formula; space group; theory; remark; result
RuPt2; P-3m1; r2SCAN-L; -; "cell volume 45.15 Å³; number of formula units Z 1"
monoclinic Co2La2Ca; P2/m; MACE-MPA-0 (machine-learned potential); doubtful: it relaxed to a cell whose proportions differ from the given one's by over 8%; "cell volume 134.5 Å³; number of atoms in the cell 5"
CoNbO4; C2/m; r2SCAN+rVV10; -; "cell volume (24 atoms) 279.1 Å³; volume per atom 11.63 Å³"
rhombohedral SnPb3MgS5; R3m; N12; -; cell volume (hexagonal axes, Z = 3) 714.0 Å³
Zr2CN4; P-3m1; DFT-LDA; -; "cell volume 83.65 Å³; number of formula units Z 1"
tetragonal CsSeO4; I4_1/amd; SevenNet-l3i5 (machine-learned potential); -; "cell volume 519.3 Å³; number of atoms in the cell 24"
beta-Sn; I4_1/amd; hybrid DFT (HSE06); -; cell volume (4 atoms) 109.4 Å³
tetragonal AgBa2LiH6; P4/mmm; DFT (r2SCAN); -; cell volume (10 atoms) 134.4 Å³